First-principles data

Formula	Symmetry	Functional	Result
Ta7NbPt2	Amm2	BEEF-vdW	volume of the unit cell 355.2 Å³; number of formula units Z 2
InGaO2	P-6m2	PBE+D4	volume of the conventional unit cell (8 atoms) 118.1 Å³; volume per atom 14.76 Å³
ordered Mg0.25Hg0.25Zn0.5Te0.5Se0.5	P1	r2SCAN meta-GGA	unit cell volume (8 atoms) 225.2 Å³; volume per atom 28.15 Å³
Sr3Zr2SnO9	Cmmm	rigid-ion Morse (force field)	volume of the unit cell 422.6 Å³; number of formula units Z 2
L12 Ni3Pt	-	DFT (PBEsol)	conventional cell volume (Z = 1) 46.63 Å³
HfZrCrN3	I4mm	DFT (PBE)	cell volume V (12 atoms) 134.9 Å³; volume per atom 11.24 Å³
MoRh2	Immm	HSE06 hybrid DFT	volume of the conventional unit cell 84.09 Å³; number of atoms in the cell 6
Pt2AgAu	P2/m	SOGGA	cell volume V 62.15 Å³; number of atoms in the cell 4
Ni2PtAl3	Cmmm	HSE06 hybrid DFT	unit cell volume (12 atoms) 152.4 Å³
Na2FeReO6	R-3	r²SCAN+U	unit cell volume (hexagonal axes, 30 atoms) 331.5 Å³
Ca2Ag3Zn	Cm	r2SCAN meta-GGA	unit cell volume 268.9 Å³; number of formula units Z 2
HfMn2As2	I4/mmm	PET-OMat-S (machine-learned potential)	conventional cell volume 150.3 Å³; number of formula units Z 2; volume per atom 15.03 Å³
Tl2CdSnS4	I-42m	r²SCAN+rVV10	conventional cell volume 405.4 Å³; number of formula units Z 2
CuScTe2	R3m	MACE-MPA-0 (machine-learned potential)	unit cell volume (hexagonal axes) 370.7 Å³; number of atoms in the cell 12; volume per atom 30.89 Å³
cubic BaSi2	-	PET-OMAD-S (machine-learned potential)	conventional cell volume 297.4 Å³; number of atoms in the cell 12; volume per atom 24.79 Å³
K3Ta7O19	P63/m	r²SCAN+rVV10	volume of the conventional unit cell 713.4 Å³; number of formula units Z 2